According to r2SCAN, the Ti-Ni-Ir compound TiNiIr₂ (space group P4/mmm, #123) has a principal EFG component Vzz at the Ti site of -1.58 ×10²¹ V/m², an electric field gradient asymmetry η at the titanium nucleus of 0.00, a Ti quadrupolar coupling magnitude of 9.45 MHz, a max. NQR freq. (Ti) of 2.02 MHz, a principal EFG component Vzz at the Ni site of 1.37 ×10²¹ V/m² and an electric field gradient asymmetry η at the nickel nucleus of 0.00.
At the r2SCAN level, Ta2WMoC4 (space group P3m1) (on the lattice of Ta2WMoN4) (remark: doubtful) shows an electrical resistivity at 300 K of 76 μΩ-cm.
According to LDA, Zn2HgS2Te (space group I-4m2) (remark: doubtful: it includes the strain energy of another functional's geometry) has an E_form of -0.5 eV per atom.
According to HSE06, CsPbCo2Br8 (space group R-3) has a maximum absolute local magnetic moment on Co (atomic-sphere integration) of 2.55 Bohr magnetons and a maximum absolute local magnetic moment on Pb (atomic-sphere integration) of 0.13 Bohr magnetons.